Simulation summary

r²SCAN+rVV10 gives Tl2MnTe2 (Ibam) a cell volume V of 664.0 Å³, a number of formula units Z of 4 and a volume per atom of 33.20 Å³. PET-OMat-S (machine-learned potential) predicts that VTaO4 (Cmc21) has a cell volume V (Z = 4) of 300.3 Å³. r²SCAN+U gives β-nickel oxalate a cell volume V (14 atoms) of 137.6 Å³. DFT-r2SCAN predicts that Cs4TeSe5 (Cm) has a cell volume V of 796.9 Å³ and a number of formula units Z of 2. DFT-r2SCAN predicts that LaMgSn2 (P4/mmm) has a cell volume V (Z = 1) of 108.2 Å³. DFT-r2SCAN gives PbMg2CdTeSSe2 (P1) a cell volume V (Z = 1) of 236.7 Å³. DFT-r2SCAN predicts that Na2ZnNiO4 (P2/c) has a cell volume V (16 atoms) of 160.5 Å³. DFT-PBEsol gives Sr2HfZrO6 (P4/mcc) a cell volume V of 272.0 Å³ and a number of atoms in the cell of 20. DFT-r2SCAN gives Hf2BBi (P63/mmc) a cell volume V (8 atoms) of 153.7 Å³. r²SCAN+D4 predicts that Y3ZnC3 (P4/mmm) has a cell volume V (7 atoms) of 116.2 Å³ and a volume per atom of 16.60 Å³. DFT (LDA) predicts that Mg2CdZn2S5 (I-4m2) has a cell volume V of 424.4 Å³ and a number of atoms in the cell of 20. PET-OMAD-S (machine-learned potential) gives ScVAlAs (Pmn21) a cell volume V (Z = 2) of 130.1 Å³. PBE+D3(BJ) predicts that BiTaF8 (Cmmm) has a cell volume V of 278.8 Å³ and a number of atoms in the cell of 20. PET-OMAD-S (machine-learned potential) gives H4PF (P63mc) a cell volume V (12 atoms) of 185.8 Å³. GFN1-xTB (tight binding) gives Sn3GeSi2 (I-4m2) a cell volume V (Z = 2) of 333.0 Å³. DFT (LDA) gives boron nitride (Fmm2) a cell volume V (8 atoms) of 70.33 Å³. DFT-r2SCAN predicts that HoMn6Sn6 (P6/mmm) has a cell volume V of 250.0 Å³ and a number of atoms in the cell of 13. DFT-r2SCAN predicts that V4C2P (Cmcm) has a cell volume V of 298.5 Å³ and a number of formula units Z of 4. DFT-HSE06 predicts that Nb3WMo4 (P4/mmm) has a cell volume V (Z = 1) of 129.8 Å³. SevenNet-l3i5 (machine-learned potential) predicts that Y2GaVO7 (Cm) has a cell volume V (22 atoms) of 328.8 Å³. DFT-PBEsol predicts that BaRuGeO6 (P312) has a cell volume V (9 atoms) of 128.7 Å³. DFT-r2SCAN predicts that Mg2HfPt (F-43m) has a cell volume V (16 atoms) of 283.4 Å³. TM gives HfAsP (P4/nmm) a cell volume V of 101.4 Å³ and a number of formula units Z of 2. DFT-r2SCAN gives Mn2Pd3S6 (P-3m1) a cell volume V of 229.9 Å³, a number of atoms in the cell of 11 and a volume per atom of 20.90 Å³. r²SCAN+U gives Cu2MgMn3O8 (P4332) a cell volume V (56 atoms) of 571.2 Å³. DFT-r2SCAN gives LaCo2BP (I4mm) a cell volume V (10 atoms) of 144.8 Å³ and a volume per atom of 14.48 Å³. DFT-r2SCAN gives polydymite (trinickel tetrasulfide) a cell volume V of 827.4 Å³ and a number of formula units Z of 8. SevenNet-l3i5 (machine-learned potential) predicts that Hf4CrN4 (I4/m) has a cell volume V (Z = 2) of 220.9 Å³. DFT-PBEsol gives Eu4SSe2Te (Cmmm) a cell volume V of 435.2 Å³ and a number of formula units Z of 2. PET-MAD-S 1.6 (machine-learned potential) predicts that InGa2P2Sb (Imm2) has a cell volume V of 293.3 Å³ and a number of atoms in the cell of 12. DFT (LDA) predicts that ScB3N4 (P-6m2) has a cell volume V of 82.25 Å³ and a number of formula units Z of 1. DFT-PBEsol predicts that Nb2In7N (R-3m) has a cell volume V (hexagonal axes, Z = 3) of 640.2 Å³.